First-principles data

r2SCAN run on Ag₄Mg₂LaCa (R3̄m, No. 166) finished: number of electrons in occupied 5d states per La atom = 2.9, centroid of the occupied La 5d PDOS (EF = 0) = -1.83 eV, number of electrons in occupied 4f states per La atom = 0.1, centroid of the occupied La 4f PDOS (EF = 0) = -2.21 eV, number of electrons in occupied 4d states per Ag atom = 9.8, centroid of the occupied Ag 4d PDOS (EF = 0) = -5.01 eV
r2SCAN run on V3Cu2N (P4132) finished: number of electrons in occupied 3d states per V atom = 3.9, centroid of the occupied V 3d PDOS (EF = 0) = -1.92 eV, number of electrons in occupied 3d states per Cu atom = 9.6, centroid of the occupied Cu 3d PDOS (EF = 0) = -3.37 eV, number of electrons in occupied 2p states per N atom = 4.1, centroid of the occupied N 2p PDOS (EF = 0) = -5.72 eV
r2SCAN+U run on NiTi₄P₆O₂₄ (R3̄, No. 148) finished: number of electrons in occupied 3d states per Ni atom = 8.2, occupied Ni 3d band center relative to the valence band maximum = -2.99 eV, number of electrons in occupied 3d states per Ti atom = 1.9, occupied Ti 3d band center relative to the valence band maximum = -4.02 eV, number of electrons in occupied 3p states per P atom = 1.0, occupied P 3p band center relative to the valence band maximum = -5.31 eV
r2SCAN run on GaRh₄Ca₂Ge₃ (P4̄m2, No. 115) finished: number of electrons in occupied 4d states per Rh atom = 8.5, centroid of the occupied Rh 4d PDOS (EF = 0) = -2.82 eV, number of electrons in occupied 4s states per Ga atom = 1.2, centroid of the occupied Ga 4s PDOS (EF = 0) = -6.85 eV, number of electrons in occupied 4p states per Ga atom = 2.1, centroid of the occupied Ga 4p PDOS (EF = 0) = -3.52 eV
r2SCAN run on CoMo₄Nb₅ (P4/mmm, No. 123) finished: number of electrons in occupied 4d states per Nb atom = 4.2, centroid of the occupied Nb 4d PDOS (EF = 0) = -2.21 eV, number of electrons in occupied 4d states per Mo atom = 5.3, centroid of the occupied Mo 4d PDOS (EF = 0) = -2.06 eV, number of electrons in occupied 3d states per Co atom = 7.7, centroid of the occupied Co 3d PDOS (EF = 0) = -2.58 eV
r2SCAN run on Ni₉NbAs₂ (P4/mmm, No. 123) finished: number of electrons in occupied 4p states per As atom = 3.8, centroid of the occupied As 4p PDOS (EF = 0) = -5.68 eV
r2SCAN run on NiZr₃Ge₂ (Pnma, No. 62) finished: number of electrons in occupied 4d states per Zr atom = 3.1, centroid of the occupied Zr 4d PDOS (EF = 0) = -2.01 eV, number of electrons in occupied 3d states per Ni atom = 8.8, centroid of the occupied Ni 3d PDOS (EF = 0) = -2.36 eV, number of electrons in occupied 4s states per Ge atom = 1.3, centroid of the occupied Ge 4s PDOS (EF = 0) = -9.15 eV
r2SCAN+U run on K₃MoP₂O₈ (P3̄m1, No. 164) finished: number of electrons in occupied 2p states per O atom = 5.1, occupied O 2p band center relative to the valence band maximum = -3.79 eV
r2SCAN run on TiTa2B6 (P6/mmm) finished: number of electrons in occupied 3d states per Ti atom = 2.9, centroid of the occupied Ti 3d PDOS (EF = 0) = -3.68 eV, number of electrons in occupied 5d states per Ta atom = 3.9, centroid of the occupied Ta 5d PDOS (EF = 0) = -5.01 eV, number of electrons in occupied 2p states per B atom = 2.5, centroid of the occupied B 2p PDOS (EF = 0) = -6.47 eV
r2SCAN run on RuRh2IrGa4 (R-3m) finished: number of electrons in occupied 4s states per Ga atom = 1.0, centroid of the occupied Ga 4s PDOS (EF = 0) = -8.15 eV, number of electrons in occupied 4p states per Ga atom = 2.1, centroid of the occupied Ga 4p PDOS (EF = 0) = -4.81 eV
r2SCAN run on TaCuSr₂S₅ (Cmc2₁, No. 36) finished: number of electrons in occupied 3d states per Cu atom = 9.6, centroid of the occupied Cu 3d PDOS (EF = 0) = -2.47 eV, number of electrons in occupied 5d states per Ta atom = 3.6, number of electrons in occupied 3p states per S atom = 5.0, centroid of the occupied S 3p PDOS (EF = 0) = -2.91 eV
r2SCAN run on InZn₂Ag₇Sb₂ (Cmmm, No. 65) finished: number of electrons in occupied 5p states per In atom = 2.5, centroid of the occupied In 5p PDOS (EF = 0) = -3.39 eV, number of electrons in occupied 5s states per Sb atom = 1.8, centroid of the occupied Sb 5s PDOS (EF = 0) = -9.52 eV, number of electrons in occupied 5p states per Sb atom = 4.1, centroid of the occupied Sb 5p PDOS (EF = 0) = -3.33 eV
r2SCAN+rVV10 run on ZnSeBr (P2/m, No. 10) finished: number of electrons in occupied 3d states per Zn atom = 10, occupied Zn 3d band center relative to the valence band maximum = -6.60 eV, number of electrons in occupied 4p states per Se atom = 4.6, occupied Se 4p band center relative to the valence band maximum = -2.76 eV, number of electrons in occupied 4p states per Br atom = 5.6, occupied Br 4p band center relative to the valence band maximum = -2.78 eV
r2SCAN run on AgPd₇Te₂ (I4/mmm, No. 139) finished: number of electrons in occupied 4d states per Pd atom = 9.3, centroid of the occupied Pd 4d PDOS (EF = 0) = -2.76 eV, number of electrons in occupied 4d states per Ag atom = 9.9, centroid of the occupied Ag 4d PDOS (EF = 0) = -4.11 eV, number of electrons in occupied 5s states per Te atom = 1.7, centroid of the occupied Te 5s PDOS (EF = 0) = -12.73 eV
r2SCAN run on Fe₆ZrGe₆ (Immm, No. 71) finished: number of electrons in occupied 4d states per Zr atom = 3.3, centroid of the occupied Zr 4d PDOS (EF = 0) = -2.82 eV, number of electrons in occupied 3d states per Fe atom = 6.8, centroid of the occupied Fe 3d PDOS (EF = 0) = -2.92 eV, number of electrons in occupied 4s states per Ge atom = 1.4, centroid of the occupied Ge 4s PDOS (EF = 0) = -9.40 eV
r2SCAN+rVV10 run on Cu₁₂Ba₄Rb₆Se₁₃ (Im3̄, No. 204) finished: number of electrons in occupied 4p states per Rb atom = 6.0, occupied Rb 4p band center relative to the valence band maximum = -12.00 eV, number of electrons in occupied 5p states per Ba atom = 6.0, occupied Ba 5p band center relative to the valence band maximum = -13.22 eV, number of electrons in occupied 3d states per Cu atom = 9.8, occupied Cu 3d band center relative to the valence band maximum = -2.15 eV